First-principles data

## a-Ti12.9Nb8.2Ge5.9La5.9O67.1
r2SCAN with HSE06's shift results
remark: a learned potential made the glass
computed Tauc band gap: 4.356 eV
index of refraction at 633 nm: 2.145

## a-(Ge0.61Ti0.39)O2
r2SCAN with HSE06's shift results
remark: a learned potential made the glass
computed Tauc band gap: 4.633 eV
index of refraction at 633 nm: 1.869

## a-Zr31.3Zn3.1O65.6
r2SCAN with HSE06's shift results
remark: a learned potential made the glass
computed Tauc band gap: 5.119 eV
index of refraction at 633 nm: 2.191

## a-Ta19.3Zr6.6Si4.2O69.9
r2SCAN with HSE06's shift results
remark: a learned potential made the glass
computed Tauc band gap: 4.822 eV
index of refraction at 633 nm: 2.011

## amorphous germanium-antimony-tellurium (32 at.% Ge, 27 at.% Sb and 41 at.% Te)
r2SCAN with HSE06's shift results
remark: a learned potential made the glass; this method failed a lab check: Tauc gap, between like materials
computed Tauc band gap: 0.408 eV

## a-Si25.5Na8.2Li7.4O58.8
r2SCAN with HSE06's shift results
remark: a learned potential made the glass
computed Tauc band gap: 6.127 eV
index of refraction at 633 nm: 1.495

## amorphous As24Sn10Se66
r2SCAN with HSE06's shift results
remark: a learned potential made the glass; this method failed a lab check: Tauc gap, between like materials
computed Tauc band gap: 1.449 eV

## amorphous Ge8Se92
r2SCAN with HSE06's shift results
remark: a learned potential made the glass; this method failed a lab check: Tauc gap, between like materials
computed Tauc band gap: 1.594 eV